We ran r2SCAN with HSE06 band edges on La on Ca's site in SrCa3O4 [Pm-3m] (in the growth that favours it most) (remark: further charges may be stable) and found that its formation energy at the VBM for charge state +1 is -3.74 eV. We ran r2SCAN with HSE06 band edges on N on O's site in Ba2Si3O8 [P21] (site 2a at 0.5 0.36 0.71, in the growth that favours it most) and found that its formation energy at the VBM for charge state +1 is 2.56 eV, its formation energy at the VBM for charge state 0 is 2.62 eV and its formation energy at the VBM for charge state -1 is 4.79 eV. When a vacant S site in monoclinic DyTb2Cs3S6 [C2/m, no. 12] (most favourable growth environment for this defect, position 4i, (x, y, z) = (0.23, 0, 0.68)) is calculated with r2SCAN+rVV10 with HSE06 band edges (remark: further charges may be stable), the formation energy at the VBM for charge state +2 is -3.44 eV, the formation energy at the VBM for charge state +1 is -1.55 eV and the formation energy at the VBM for charge state 0 is 1.38 eV. We ran r2SCAN with HSE06 band edges on a vacant Se site in monoclinic Sc2Se2S [C2/m, no. 12] (under the most favorable growth conditions for the defect) (remark: further charges may be stable) and found that its formation energy at the VBM for charge state +2 is -0.26 eV, its formation energy at the VBM for charge state +1 is 1.22 eV and its formation energy at the VBM for charge state 0 is 2.73 eV. We ran r2SCAN with HSE06 band edges on a H interstitial defect in monoclinic Mo4BiCs5O16 [C2/c, no. 15] (under the most favorable growth conditions for the defect) and found that its formation energy at the VBM for charge state +1 is -2.05 eV, its formation energy at the VBM for charge state 0 is 1.01 eV and its formation energy at the VBM for charge state -1 is 5.29 eV. When interstitial Ga in GaNbO4 [C2/m] (in the growth that favours it most) is calculated with r2SCAN with HSE06 band edges (remark: further charges may be stable), the formation energy at the VBM for charge state +3 is -7.67 eV, the formation energy at the VBM for charge state +2 is -4.30 eV, the formation energy at the VBM for charge state +1 is -1.99 eV, the formation energy at the VBM for charge state 0 is 2.49 eV and the formation energy at the VBM for charge state -1 is 6.89 eV. We ran r2SCAN with HSE06 band edges on a vacant Ba site in tetragonal TiHfBa2O6 [P4mm, no. 99] (under the most favorable growth conditions for the defect) and found that its formation energy at the VBM for charge state +2 is 2.69 eV, its formation energy at the VBM for charge state +1 is 3.08 eV and its formation energy at the VBM for charge state -2 is 4.95 eV. We ran r2SCAN with HSE06 band edges on Sn on the Zn site in tetragonal SnZn2O4 [P4_122, no. 91] (4a site (0, 0.22, 0), most favorable growth conditions for the defect) (remark: further charges may be stable) and found that its formation energy at the VBM for charge state +2 is -4.97 eV and its formation energy at the VBM for charge state +1 is -1.82 eV. We ran r2SCAN with HSE06 band edges on a vacant As site in orthorhombic As2O5 (4a site at x = 0.12, y = 0.65, z = 0.9, in equilibrium with the competing phases the host would decompose into) (remark: further charges may be stable) and found that its formation energy at the VBM for charge state -5 is 24.11 eV. When a F substitutional on Se in monoclinic In2Ag2Se3S [C2, no. 5] (2a site (0, 0.76, 0), most favorable growth conditions for the defect) is calculated with r2SCAN+rVV10 with HSE06 band edges, the formation energy at the VBM for charge state +1 is 0.49 eV, the formation energy at the VBM for charge state 0 is 1.65 eV and the formation energy at the VBM for charge state -1 is 2.87 eV. When Ga on the Cu site in chalcopyrite GaCuTe2 (under the most favorable growth conditions for the defect) is calculated with r2SCAN+rVV10 with HSE06 band edges (remark: further charges may be stable), the formation energy at the VBM for charge state +2 is 0.24 eV, the formation energy at the VBM for charge state +1 is 1.12 eV and the formation energy at the VBM for charge state 0 is 1.61 eV. When Pb vacancy in Pb3ZrTi2O9 [Pmm2] (site 2g at 0 0.33 0.0, in the growth that favours it most) is calculated with r2SCAN with HSE06 band edges (remark: further charges may be stable), the formation energy at the VBM for charge state -1 is 3.42 eV and the formation energy at the VBM for charge state -2 is 3.53 eV.